DFT results

compound & symmetry & theory & D(E$_F$) with spin-orbit interaction [per eV per atom] \\
\hline
SnGaSr & P-6m2, no. 187 & DFT-r2SCAN & 0.37 \\